{"compound": "B11 ZrAg", "space_group": "P4/nmm", "method": "r²SCAN", "basal-plane ρλ [10⁻¹⁶ Ω m²]": 12.17, "c-axis resistivity scaling figure of merit (ρ_0λ) [10⁻¹⁶ Ω m²]": 16.58}
{"compound": "trigonal CuRh", "space_group": "#156", "method": "r²SCAN", "basal-plane ρλ [10⁻¹⁶ Ω m²]": 6.778, "c-axis resistivity scaling figure of merit (ρ_0λ) [10⁻¹⁶ Ω m²]": 8.969}